| crystal | symmetry | method | avg. Bader charge (Ba) [e] | avg. Bader charge (Ag) [e] | avg. Bader charge (Zn) [e] |
|---|---|---|---|---|---|
| Ba3AgZn3 | C2/m, No. 12 | r2SCAN | 1.07 | -0.87 | -0.78 |